Simulation summary

Mg2SiO4 (P-3m1), Cu substituting for Mg (site 2 of 2), 1 in 12
functional: r2SCAN+rVV10
substitution energy E_sub: 5.1 eV

Mn2PtAl (I-4m2)
functional: DFT (r2SCAN)
average Bader volume of Mn: 12.1 Å^3
average Bader volume of Pt: 25.3 Å^3
average Bader volume of Al: 7.8 Å^3

Mg2Nb2VO8 (C2/c, no. 15)
functional: r2SCAN+U
normalized volume derivative of the magnetic moment, (V/M)(dM/dV): 0.30
bulk modulus B: 149 GPa

Al5C3N (P63mc, no. 186), N on the Al site, growth environment in which the defect forms most readily, lattice site 2b (1/3, 2/3, 0.89)
functional: r2SCAN with HSE06 band edges
remark: further charges may be stable
formation energy in the 0 charge state with the Fermi level at the valence band maximum: 5.08 eV
formation energy in the -1 charge state with the Fermi level at the valence band maximum: 6.54 eV
formation energy in the -2 charge state with the Fermi level at the valence band maximum: 8.09 eV

Cu3Si (Pm-3m), (110) surface, ending in half a plane of Cu over CuSi
functional: DFT (r2SCAN)
surface energy per unit area: 1.5 J m⁻²

rock-salt scandium monoselenide (Fm-3m, no. 225), Sc-site Li, site fraction 1/16
functional: DFT (r2SCAN)
a-axis lattice constant: 5.458 Å
mean dopant-site bond length (CN = 6): 2.705 Å
ΔV/V (per-atom volumes): -0.198 %

ordered Ta0.5Nb0.5C (R3m, no. 160)
functional: DFT (r2SCAN)
resistivity–mean free path product along the worst axis: 226 ×10⁻¹⁶ Ω m²

Cu2Ta4O11 (C2/c, no. 15)
functional: DFT (r2SCAN)
Fröhlich α (electrons): 3.04
polaron binding energy E_pol (electron): 193 meV
polaron-renormalized electron effective mass: 2.8 m₀
hole Fröhlich parameter αh: 2.98
binding energy E_pol of a hole polaron: 188 meV
hole polaron effective mass: 2.7 m₀

BaPd2Cd (Pmmn, no. 59)
functional: r2SCAN+SOC
D(E) averaged from about 0.2 eV below to about 0.2 eV above EF: 0.378 states/eV per atom

Hf4ZnSnN2 (P-6m2, no. 187)
functional: DFT (r2SCAN)
resistivity–mean free path product along the worst axis: 70.2 ×10⁻¹⁶ Ω m²

rock-salt magnesium monoxide, pair made of Mg-site Ti and O-site N
functional: hybrid DFT (HSE06)
E(2+/+) - E_VBM: 0.39 eV
E_CBM - E(2+/+): 6.16 eV
E(+/0) - E_VBM: 4.07 eV
E_CBM - E(+/0): 2.47 eV
E(0/−) - E_VBM: 6.12 eV
E_CBM - E(0/−): 0.42 eV

L21 Co2FeSi
functional: r2SCAN+rVV10
crystal density: 7.70 g/cc
formation energy with respect to competing phases: -42 meV per atom
cohesive energy of the solid: 5.35 eV atom⁻¹
DOS at EF: 0.17 per eV per atom

LuAuO2 (P63/mmc, no. 194)
functional: r2SCAN+D3(BJ)
remark: without LO-TO splitting
top zone-centre optical mode: 700 cm^-1

AgBiTi2O6 (R3, no. 146)
functional: DFT (r2SCAN)
cell volume per atom: 12 A^3/atom

Zn8Si (I4/mmm, no. 139)
functional: DFT (r2SCAN)
shortest Zn–Zn distance: 2.72 Å
shortest Zn–Si bond length: 2.73 Å

BaHfAg4 (Pmma)
functional: DFT (r2SCAN)
formation energy: -0.2 eV atom⁻¹

LaRhSn (P-62m, no. 189)
functional: PBEsol + spin-orbit coupling
ħω_max: 24 meV

Sm2US5 (Pnma, no. 62), at 600 kelvin
functional: DFT (r2SCAN)
phononic part of the thermal conductivity for heat flow along the crystallographic a axis: 1.1 W/(m·K)
b-axis lattice thermal conductivity: 1.4 W/(m·K)
κL along c: 1.2 W/(m·K)

Li2SrTa2O7 (I4/mmm), holes
functional: HSE06 + spin-orbit coupling
Seebeck coefficient at 600 K and a carrier concentration of 1e+18 cm⁻³: 776 μV K⁻¹
Seebeck coefficient at 600 K and a carrier concentration of 1e+19 cm⁻³: 578 μV K⁻¹
Seebeck coefficient at 600 K and a carrier concentration of 1e+20 cm⁻³: 383 μV K⁻¹
Seebeck coefficient at 600 K and a carrier concentration of 1e+21 cm⁻³: 204 μV K⁻¹

Sc7O2N5 (R-3m)
functional: DFT (r2SCAN)
magnetic moment per atom: 0.0 Bohr magnetons per atom

BaSi6ON8 (Imm2, no. 44)
functional: DFT (r2SCAN)
remark: signs depend on the cell's orientation
e15: 0.55 C m⁻²
e24: -0.31 C m⁻²
e31: 0.89 C m⁻²
e32: -0.53 C m⁻²
e33: 0.67 C m⁻²

AlB2-type ytterbium disilicide (11-20)/rhombohedral RbLuSe2 (0001) interface
functional: r2SCAN+rVV10
remark: this method failed a lab check: work of separation
ideal work of separation: 0.45 J m⁻²

Sc3Ru3SiSb2 (P-62m, no. 189)
functional: DFT (r2SCAN)
unscreened intraband plasma energy: 3.73 eV
lowest principal unscreened plasma frequency: 1.15 eV
position of the lowest plasmon resonance: 18.30 eV
percentage of solar radiation absorbed by an opaque slab: 47 %
visible light transmission (VLT) through a 10 nm film: 23 %
hyperbolic bandwidth: 1.13 eV

NiPSe3 (nickel phosphorus triselenide) (R-3, no. 148)
functional: r2SCAN+rVV10
elastic tensor component C15: -3.2 GPa